DFT-HSE06 predicts that O on P's site next to a vacancy of P in zinc-blende GaP (F-43m) (remark: O_P–v_P(-2) can rearrange into a lower defect; O_P–v_P can rearrange into a lower defect; v_P can rearrange into a lower defect) has a complex binding energy (O_P^{1-} + v_P^{1-} ⇌ (O_P-v_P)^{2-}, energy cost of separating the pair) of 0.66 eV.